First-principles data

Crystal	Space group	Method	Result
selenium	C2/m	r²SCAN+D3(BJ)	unit cell volume (16 atoms) 463.9 Å³; volume per atom 29.00 Å³
FePdH	R3m	r2SCAN	unit cell volume (hexagonal axes, Z = 3) 88.56 Å³
GeSi7	P-43m	PBEsol	unit cell volume 163.5 Å³; number of formula units Z 1; volume per atom 20.44 Å³
zinc-blende gallium bismuthide	-	PBEsol	unit cell volume (8 atoms) 253.8 Å³
Fe14O19(OH)4	C2	r²SCAN+U+rVV10	unit cell volume 824.1 Å³; number of formula units Z 2; volume per atom 10.05 Å³
C3H5Cl5NNb	Pna2_1	rVV10	unit cell volume (Z = 4) 1012 Å³
GaAl2P2N	Imm2	PET-OMAD-S (machine-learned potential)	unit cell volume (12 atoms) 200.5 Å³
delafossite CuAlO2	R-3m	PBEsol	unit cell volume (hexagonal axes) 119.1 Å³; number of formula units Z 3; volume per atom 9.927 Å³
Cs2CaZn2Se4	C2/m	r²SCAN+SOC	unit cell volume (18 atoms) 538.3 Å³
VRuP	Pnma	r2SCAN	unit cell volume 159.0 Å³; number of atoms in the cell 12; volume per atom 13.25 Å³
MnAl5	Amm2	r2SCAN	unit cell volume 168.6 Å³; number of formula units Z 2; volume per atom 14.05 Å³
Ba3Sr5MnTi7O24	Cm	r²SCAN+U	unit cell volume 974.4 Å³; number of formula units Z 2; volume per atom 12.18 Å³
V5Te4	C2/m	r2SCAN	unit cell volume 404.1 Å³; number of atoms in the cell 18
SrCaZn2Si2	P-3m1	PBEsol	unit cell volume 130.1 Å³; number of atoms in the cell 6
KPtO6I	P312	MACE-MPA-0 (machine-learned potential)	unit cell volume 145.9 Å³; number of formula units Z 1
chalcopyrite CuAlSe2	I-42d	PBEsol	unit cell volume (16 atoms) 340.4 Å³; volume per atom 21.28 Å³